Computed values

2H-tungsten diselenide (#194), phosphorus–chlorine defect pair (P_Se–Cl_Se) by HSE (remark: shallow levels aren't counted) → only thermodynamically stable charge state 0 e